First-principles data

formula & symmetry & case & method & calculated bandgap [eV] \\
\hline
dry ice (carbon dioxide) & - & at a pressure of 4 GPa & DFT (LDA) & 6.85 \\
GeZrO$_{3}$ & #99 & - & DFT-HSE06 & 2.34 \\